DFT results

Q: What does r2SCAN give for PdCaGe [No. 187]?
A: The enthalpy of formation is -0.77 eV per atom.

Q: What does r2SCAN give for B6SbP5 [P31m]?
A: The V/N is 12.6 Å^3/atom.

Q: What does r2SCAN give for Mg3Pt [P63cm]?
A: The bulk modulus is 76 GPa.

Q: What does r2SCAN give for TaCu3S3Te [No. 160] (+2.25% shear strain between [0001] and [1-100])?
A: The calculated lowest direct band-gap energy E_dir is 2.200 eV.